| Compound | Space group | Case | Theory | Result |
|---|---|---|---|---|
| Pd5Cd | Cmmm, #65 | - | r²SCAN | density 11.49 g/cm3; formation energy with respect to competing phases -2 meV atom⁻¹; atomisation energy per atom 3.80 eV atom⁻¹; density of states at the Fermi level 1.04 per eV per atom |
| NbS | P-6m2 | -2% biaxial strain in the (10-10) plane | PBEsol+DMFT | maximum PM-phase persistent d-shell moment 0.113 μB; largest instantaneous d-electron local moment 1.714 μB; mass enhancement factor 1.115 |
| Ti6Al3C2N | P6322, #182 | +1.5% biaxial (0001) strain at constant perpendicular cell length | MGGAC | DOS within ~0.4 eV of EF 0.375 states/eV per atom |
| BaAu3Al | Immm | - | r²SCAN | average QTAIM charge of Ba 1.40 e; average QTAIM charge of Au -1.09 e; average QTAIM charge of Al 1.87 e |